Computed values

PBEsol predicts that Ge2Pt3 (No. 63) has a DOS near E_F (about ±0.4 eV) of 0.384 states/eV per atom.
r2SCAN gives Cd2SeTe3Zn2 (No. 160) (m/n superlattice, m = 2, n = 2) a hole eff. mass (directional harmonic avg.) of 0.261 mₑ and a median photon energy hν for optical transitions of 4.936 eV.